Simulation summary

## Ba4Mn3O7(BO3) in Amm2
r²SCAN+U results
vib. entropy (50 K): 32 J/(mol K)
vib. entropy (100 K): 117 J/(mol K)
vib. entropy (200 K): 281 J/(mol K)
vib. entropy (298 K): 412 J/(mol K)
vib. entropy (600 K): 686 J/(mol K)
vib. entropy (1000 K): 905 J/(mol K)

## CoNiGe(100) surface in Pmc2_1, thickness t = 9.4 Å
PBEsol+DMFT results
γ: 22.527 mJ/(mol K²)

## Sc2Te5O13 in P-1
r²SCAN+rVV10 results
C_V at 50 K: 70 J/(mol K)
C_V at 100 K: 174 J/(mol K)
C_V at 200 K: 316 J/(mol K)
C_V at 298 K: 388 J/(mol K)
C_V at 600 K: 464 J/(mol K)
C_V at 1000 K: 486 J/(mol K)

## Y4SnGeN in Cmcm
DFT-r2SCAN results
energy above hull (E_hull): 93 meV atom⁻¹
E_coh: 5.19 eV per atom
electronic density of states at the Fermi level N(E_F): 0.69 per eV per atom
bare linear specific-heat coefficient γ_b: 11.41 mJ/(mol K²)
mass per unit volume: 5.55 g/cm3
formation energy with SOC: -1.136 eV per atom

## TaPd3Pt4 in I4/mmm
DFT-r2SCAN results
energy above hull (E_hull): 3 meV atom⁻¹
E_coh: 5.81 eV per atom
electronic density of states at the Fermi level N(E_F): 0.61 per eV per atom
bare linear specific-heat coefficient γ_b: 11.44 mJ/(mol K²)
mass per unit volume: 17.35 g/cm3
formation energy with SOC: -0.430 eV per atom

## CuNiP glass (atomic ratio Cu:Ni:P = 66:19:15)
DFT-r2SCAN results
remark: a learned potential made the glass
vibrational entropy at 300 K: 3.96 k_B per atom
zero-point energy: 33.6 meV atom⁻¹

## TmIn(BO3)2 in R-3
harmonic phonons in HSE06 (as a correction to r²SCAN's) results
HSE06 vibrational entropy S_vib at 298 K: 164 J/(mol K)
harmonic vibrational specific heat C_v at T = 298 K calculated with HSE06: 160 J/(mol K)
first phononic band gap edge ratio ω_top/ω_bottom from HSE06 (1 when there is no gap): 1.1
HSE06 highest zone-center phonon frequency without the non-analytical correction: 1260 cm⁻¹
frequency of the most unstable phonon mode in HSE06 (negative, or 0 if all modes are stable): 0 cm⁻¹
lowest zone-center optical phonon frequency (HSE06, imaginary shown as negative): 127 cm⁻¹

## GeSbP in Pm
r²SCAN+rVV10 results
C_V at 50 K: 23.1 J/(mol K)
C_V at 100 K: 43.5 J/(mol K)
C_V at 200 K: 62.4 J/(mol K)
C_V at 298 K: 68.7 J/(mol K)
C_V at 600 K: 73.2 J/(mol K)
C_V at 1000 K: 74.1 J/(mol K)